First-principles data

| formula | symmetry | case | method | κL,a [W/m-K] | κph ∥ b [W/m-K] | lattice part of the thermal conductivity along c [W/m-K] |
|---|---|---|---|---|---|---|
| ordered Sr0.5Ca0.5P | P-62m, #189 | at 600 K | r²SCAN+rVV10 | 2.7 | 2.7 | 2.9 |